{"formula": "MgAuO2", "sg": "Cmmm", "case": "at 300 K", "xc": "DFT-r2SCAN", "lattice thermal conductivity [W/(m K)]": 15, "isotopically pure lattice thermal conductivity [W/(m K)]": 15, "lattice thermal conductivity in 100 nm grains [W/(m K)]": 9.3, "lattice thermal diffusivity [mm²/s]": 5.6, "isochoric heat capacity [MJ/(m³ K)]": 2.75, "heat capacity weighted anharmonic linewidth percent of frequency": 2.8}
{"formula": "Ga2O5Sr2", "sg": "Pbca, orthorhombic", "case": "T = 300 K", "xc": "DFT-r2SCAN", "lattice thermal conductivity (a) [W/(m K)]": 2.3, "lattice thermal conductivity (b) [W/(m K)]": 1.9, "lattice thermal conductivity (c) [W/(m K)]": 3.2}
{"formula": "GeO", "sg": "P212121, orthorhombic", "case": "T = 600 K", "xc": "DFT-r2SCAN", "lattice thermal conductivity (a) [W/(m K)]": 1.5, "lattice thermal conductivity (b) [W/(m K)]": 1.4, "lattice thermal conductivity (c) [W/(m K)]": 1.6}
{"formula": "ordered BaTe0.25Se0.25S0.5", "sg": "P2/m, monoclinic", "case": "T = 600 K", "xc": "r2SCAN+rVV10", "lattice thermal conductivity [W/(m K)]": 1.6, "isotopically pure lattice thermal conductivity [W/(m K)]": 1.6, "lattice thermal conductivity in 100 nm grains [W/(m K)]": 1.2, "lattice thermal diffusivity [mm²/s]": 1.4, "isochoric heat capacity [MJ/(m³ K)]": 1.14, "heat capacity weighted anharmonic linewidth percent of frequency": 5.0}
{"formula": "LaCdSbO", "sg": "P4/nmm", "case": "at 300 K", "xc": "DFT-r2SCAN", "lattice thermal conductivity [W/(m K)]": 2.4, "isotopically pure lattice thermal conductivity [W/(m K)]": 2.4, "lattice thermal conductivity in 100 nm grains [W/(m K)]": 1.6, "lattice thermal diffusivity [mm²/s]": 1.4, "isochoric heat capacity [MJ/(m³ K)]": 1.68, "heat capacity weighted anharmonic linewidth percent of frequency": 4.0}
{"formula": "CaO", "case": "T = 600 K", "xc": "DFT-r2SCAN", "lattice thermal conductivity [W/(m K)]": 12, "isotopically pure lattice thermal conductivity [W/(m K)]": 13, "lattice thermal conductivity in 100 nm grains [W/(m K)]": 8.7, "lattice thermal diffusivity [mm²/s]": 4.3, "isochoric heat capacity [MJ/(m³ K)]": 2.87, "heat capacity weighted anharmonic linewidth percent of frequency": 4.0}
{"formula": "Ba3MoNb2O9", "sg": "P-3m1, trigonal", "case": "T = 300 K", "xc": "r2SCAN+U", "remark": "metallic, and in good metals electrons carry most of the heat; the lattice part leaves out scattering by electrons, so may be too high", "lattice thermal conductivity [W/(m K)]": 8.3, "isotopically pure lattice thermal conductivity [W/(m K)]": 8.4, "lattice thermal conductivity in 100 nm grains [W/(m K)]": 5.5, "lattice thermal diffusivity [mm²/s]": 3.4, "isochoric heat capacity [MJ/(m³ K)]": 2.45, "heat capacity weighted anharmonic linewidth percent of frequency": 1.6}
{"formula": "INaO3", "sg": "Pnma, orthorhombic", "case": "T = 300 K", "xc": "DFT-r2SCAN", "lattice thermal conductivity (a) [W/(m K)]": 1.5, "lattice thermal conductivity (b) [W/(m K)]": 1.8, "lattice thermal conductivity (c) [W/(m K)]": 1.5}
{"formula": "ordered MgSe0.75S0.25", "sg": "R3m, rhombohedral", "case": "T = 300 K", "xc": "r2SCAN+rVV10", "lattice thermal conductivity (a) [W/(m K)]": 18, "lattice thermal conductivity (b) [W/(m K)]": 18, "lattice thermal conductivity (c) [W/(m K)]": 12}
{"formula": "Se4TiV2", "sg": "C2/m, monoclinic", "case": "T = 300 K", "xc": "DFT-r2SCAN", "lattice thermal conductivity (a) [W/(m K)]": 5.0, "lattice thermal conductivity (b) [W/(m K)]": 6.7, "lattice thermal conductivity (c) [W/(m K)]": 4.5}
{"formula": "FNZr", "sg": "P21/c, monoclinic", "case": "T = 300 K", "xc": "DFT-r2SCAN", "lattice thermal conductivity [W/(m K)]": 7.1, "isotopically pure lattice thermal conductivity [W/(m K)]": 7.1, "lattice thermal conductivity in 100 nm grains [W/(m K)]": 5.8, "lattice thermal diffusivity [mm²/s]": 2.8, "isochoric heat capacity [MJ/(m³ K)]": 2.54, "heat capacity weighted anharmonic linewidth percent of frequency": 2.2}
{"formula": "CuS3ScSr", "sg": "Cmcm, orthorhombic", "case": "T = 600 K", "xc": "DFT-r2SCAN", "lattice thermal conductivity [W/(m K)]": 1.4, "isotopically pure lattice thermal conductivity [W/(m K)]": 1.4, "lattice thermal conductivity in 100 nm grains [W/(m K)]": 1.2, "lattice thermal diffusivity [mm²/s]": 0.71, "isochoric heat capacity [MJ/(m³ K)]": 2.02, "heat capacity weighted anharmonic linewidth percent of frequency": 5.9}
{"formula": "Cu2O3Zn", "sg": "Pmmn, orthorhombic", "case": "T = 300 K", "xc": "DFT-r2SCAN", "lattice thermal conductivity (a) [W/(m K)]": 14, "lattice thermal conductivity (b) [W/(m K)]": 12, "lattice thermal conductivity (c) [W/(m K)]": 6.6}
{"formula": "Al3LaO7Sr", "sg": "Cmm2, orthorhombic", "case": "T = 600 K", "xc": "DFT-r2SCAN", "lattice thermal conductivity [W/(m K)]": 2.0, "isotopically pure lattice thermal conductivity [W/(m K)]": 2.0, "lattice thermal conductivity in 100 nm grains [W/(m K)]": 1.8, "lattice thermal diffusivity [mm²/s]": 0.73, "isochoric heat capacity [MJ/(m³ K)]": 2.75, "heat capacity weighted anharmonic linewidth percent of frequency": 4.8}
{"formula": "ordered CaSe0.75S0.25", "sg": "P4/mmm, tetragonal", "case": "T = 600 K", "xc": "r2SCAN+rVV10", "lattice thermal conductivity [W/(m K)]": 6.1, "isotopically pure lattice thermal conductivity [W/(m K)]": 6.3, "lattice thermal conductivity in 100 nm grains [W/(m K)]": 4.1, "lattice thermal diffusivity [mm²/s]": 3.8, "isochoric heat capacity [MJ/(m³ K)]": 1.63, "heat capacity weighted anharmonic linewidth percent of frequency": 2.3}
{"formula": "Bi2BrO4Y", "sg": "P4/mmm, tetragonal", "case": "T = 300 K", "xc": "DFT-r2SCAN", "lattice thermal conductivity (a) [W/(m K)]": 10, "lattice thermal conductivity (b) [W/(m K)]": 10, "lattice thermal conductivity (c) [W/(m K)]": 1.6}